tungsten sulfide selenide (WSeS) [C2/m] / PBE+D3(BJ) / cell volume V 449.3 Å³ / number of formula units Z 8
AlTlLi₂S₄ [C2] / PBEsol / cell volume V (16 atoms) 344.3 Å³ / volume per atom 21.52 Å³
Zr₁₀GeSb₆ [P3̄1m] / r2SCAN / volume of the unit cell 370.9 Å³ / number of formula units Z 1 / volume per atom 21.82 Å³
ReTlS₄ [I4₁/amd] / PBE / unit cell volume (Z = 4) 756.2 Å³ / volume per atom 31.51 Å³